DFT results

At the r2SCAN with HSE06 band edges level, a N atom occupying an O lattice site in Cd₂B₂O₅ (cadmium pyroborate) (P1̄) (atomic position 2i: 0.48, 0.15, 0.7) shows a (+1/0) CTL above the VBM of 0.56 eV, a donor ionization energy (+1/0) of 3.80 eV, an acceptor ionization energy (0/−1) of 2.33 eV and a (0/−1) CTL below the CBM of 2.02 eV.
At the r2SCAN+rVV10 with HSE06 band edges level, a Ta atom occupying a Ti lattice site in 1T-titanium disulfide shows a (+1/0) CTL above the VBM of 0.62 eV and a donor ionization energy (+1/0) of 0.00 eV.
According to r²SCAN, B on C's site next to P on Si's site in 4H-SiC (P63mc) has a (+1/0) CTL above the VBM of -0.10 eV.
According to r2SCAN+rVV10 with HSE06 band edges, a Cl atom occupying an O lattice site in PtO₂N₂ (R3̄m) (remark: further charges may be stable) has a (+1/0) CTL above the VBM of 1.63 eV and a donor ionization energy (+1/0) of 1.72 eV.
At the HSE level, a Li atom occupying an Al lattice site neighboring a Li atom occupying an Al lattice site in wurtzite aluminum nitride (P6₃mc) (remark: Li_Al–Li_Al can rearrange into a lower defect) shows a (−1/−2) CTL above the VBM of 1.72 eV, a (−1/−2) CTL below the CBM of 3.88 eV, a (−2/−3) CTL above the VBM of 2.20 eV and a (−2/−3) CTL below the CBM of 3.40 eV.
At the r2SCAN with HSE06 band edges level, a vacancy on the Mg sublattice in benitoite-type KMgP₃O₉ (remark: further charges may be stable) shows a (−1/−2) CTL above the VBM of 2.88 eV and a (−1/−2) CTL below the CBM of 4.13 eV.
According to PBE0, a S atom occupying an O lattice site neighboring a Hf atom occupying a Si lattice site in quartz (silica) (P3₂21) (remark: the host may rearrange around Hf_Si–S_O(+2)) has a (+2/+1) CTL above the VBM of 1.47 eV.
According to r2SCAN with HSE06 band edges, a Li atom occupying a Ca lattice site in layered perovskite Ca₃Ti₂O₇ (Wyckoff site 8b, x = 0.19, y = 0.24, z = 0.08) has a (+1/−1) CTL above the VBM of 0.99 eV and a (+1/−1) CTL below the CBM of 3.07 eV.
At the DD-RSH-CAM level, a Li atom occupying a Mg lattice site in high-pressure clinoenstatite (magnesium metasilicate) (4e site (0, 0.73, 0.25)) (remark: further charges may be stable) shows an acceptor ionization energy (0/−1) of 2.68 eV and a (0/−1) CTL below the CBM of 6.31 eV.
At the r2SCAN with HSE06 band edges level, C on O's site in YScO2(O2) (Cm) (site 2a at 0.78 0 0.66) shows a (+2/0) CTL above the VBM of 2.97 eV, a (+2/0) CTL below the CBM of 2.48 eV, an acceptor ionization energy (0/−1) of 3.75 eV, a (0/−1) CTL below the CBM of 1.70 eV, a (−1/−2) CTL above the VBM of 3.93 eV and a (−1/−2) CTL below the CBM of 1.52 eV.
According to HSE, a vacancy on the Sn sublattice in K₃Na₂SnP₃ (Cmce) (remark: further charges may be stable) has a (+2/+1) CTL above the VBM of 0.71 eV, a (+2/+1) CTL below the CBM of 1.12 eV, a (+1/0) CTL above the VBM of 0.85 eV and a donor ionization energy (+1/0) of 0.97 eV.
According to DD-RSH-CAM, an interstitial H atom in CdZnTe₂ (P3m1) has a (+1/−1) CTL above the VBM of 1.23 eV and a (+1/−1) CTL below the CBM of 0.91 eV.